Simulation summary

BaMg2Bi2 (P-3m1) (at 300 K) was studied in r2SCAN+rVV10, where its median free path (heat carriers) equals 46 nm, its median speed (heat carriers) equals 1.5 km/s and its median lifetime (heat carriers) equals 33 ps.

alpha-LiGaO2 (at 300 K) was studied in r2SCAN, where its median free path (heat carriers) equals 19 nm, its median speed (heat carriers) equals 4.6 km/s and its median lifetime (heat carriers) equals 3.9 ps.

Within r2SCAN+rVV10, monoclinic Ca5MgTe6 (C2/m) (at 300 K) is found to have a median free path (heat carriers) of 58 nm, a median speed (heat carriers) of 2.1 km/s and a median lifetime (heat carriers) of 27 ps.

CaAl2SiO6 (Cc) (at 300 K) was studied in r2SCAN, where its median free path (heat carriers) equals 40 nm, its median speed (heat carriers) equals 4.7 km/s and its median lifetime (heat carriers) equals 7.7 ps.

orthorhombic ScSbO4 (Cmmm) (at 600 K) was studied in r2SCAN, where its median free path (heat carriers) equals 25 nm, its median speed (heat carriers) equals 4.2 km/s and its median lifetime (heat carriers) equals 5.9 ps.

Within r2SCAN, In2RhS4 (Imma) (at 600 K) is found to have a median free path (heat carriers) of 26 nm, a median speed (heat carriers) of 2.1 km/s and a median lifetime (heat carriers) of 10 ps.

Within r2SCAN, BaRhIrO6 (P312) (at 600 K) is found to have a median free path (heat carriers) of 5.1 nm, a median speed (heat carriers) of 2.3 km/s and a median lifetime (heat carriers) of 2.5 ps.

Within r2SCAN+rVV10, orthorhombic SrAl2Se2S2 (Cccm) (at 300 K) is found to have a median free path (heat carriers) of 23 nm, a median speed (heat carriers) of 2.3 km/s and a median lifetime (heat carriers) of 9.8 ps.

Within r2SCAN, cubic NaBa4Sb3O12 (Im-3m) (at 600 K) is found to have a median free path (heat carriers) of 11 nm, a median speed (heat carriers) of 2.8 km/s and a median lifetime (heat carriers) of 3.3 ps.

orthorhombic Hf2N2S (Immm) (at 600 K) was studied in r2SCAN, where its median free path (heat carriers) equals 25 nm, its median speed (heat carriers) equals 2.9 km/s and its median lifetime (heat carriers) equals 8.8 ps.

Within r2SCAN, hexagonal Al5C3N (P63/mmc) (at 300 K) is found to have a median free path (heat carriers) of 29 nm, a median speed (heat carriers) of 5.4 km/s and a median lifetime (heat carriers) of 5.5 ps.

monoclinic NiAu2F8 (P21/c) (at 300 K) was studied in r2SCAN+U, where its median free path (heat carriers) equals 16 nm, its median speed (heat carriers) equals 1.5 km/s and its median lifetime (heat carriers) equals 9.5 ps.

hexagonal W3MoTe2Se6 (P-6m2) (at 300 K) was studied in r2SCAN+rVV10, where its median free path (heat carriers) equals 130 nm, its median speed (heat carriers) equals 2.5 km/s and its median lifetime (heat carriers) equals 49 ps.

Within r2SCAN, tolovkite (IrSbS) (P213) (at 300 K) is found to have a median free path (heat carriers) of 140 nm, a median speed (heat carriers) of 2.7 km/s and a median lifetime (heat carriers) of 48 ps.

Within r2SCAN+rVV10, tetragonal CsAuO (I4/mmm) (at 300 K) is found to have a median free path (heat carriers) of 17 nm, a median speed (heat carriers) of 1.2 km/s and a median lifetime (heat carriers) of 13 ps.

monoclinic TiAs2O7 (C2/c) (at 300 K) was studied in r2SCAN, where its median free path (heat carriers) equals 41 nm, its median speed (heat carriers) equals 3.1 km/s and its median lifetime (heat carriers) equals 12 ps.

monoclinic NbP2O7 (P21) (at 600 K) was studied in r2SCAN, where its median free path (heat carriers) equals 4.3 nm, its median speed (heat carriers) equals 2.8 km/s and its median lifetime (heat carriers) equals 1.5 ps.

Within r2SCAN, cubic ordered GaAs0.25P0.75 (P-43m) (at 300 K) is found to have a median free path (heat carriers) of 370 nm, a median speed (heat carriers) of 3.0 km/s and a median lifetime (heat carriers) of 130 ps.

Within r2SCAN, thortveitite-type Sc2Si2O7 (at 300 K) is found to have a median free path (heat carriers) of 45 nm, a median speed (heat carriers) of 4.2 km/s and a median lifetime (heat carriers) of 7.4 ps.

orthorhombic Ba2MgBiSb (Cmc21) (at 300 K) was studied in r2SCAN+rVV10, where its median free path (heat carriers) equals 29 nm, its median speed (heat carriers) equals 1.4 km/s and its median lifetime (heat carriers) equals 17 ps.

monoclinic LiTa3O8 (P21/c) (at 600 K) was studied in r2SCAN, where its median free path (heat carriers) equals 14 nm, its median speed (heat carriers) equals 2.5 km/s and its median lifetime (heat carriers) equals 4.7 ps.

Within r2SCAN, morinite (NaCa2Al2(PO4)2(OH)F4·2H2O) (at 600 K) is found to have a median free path (heat carriers) of 6.6 nm, a median speed (heat carriers) of 3.3 km/s and a median lifetime (heat carriers) of 2.1 ps.

Within r2SCAN, triclinic CeHf3O8 (P1) (at 300 K) is found to have a median free path (heat carriers) of 27 nm, a median speed (heat carriers) of 2.8 km/s and a median lifetime (heat carriers) of 8.3 ps.

tetragonal YAgSe2 (P-421m) (at 300 K) was studied in r2SCAN, where its median free path (heat carriers) equals 25 nm, its median speed (heat carriers) equals 1.8 km/s and its median lifetime (heat carriers) equals 13 ps.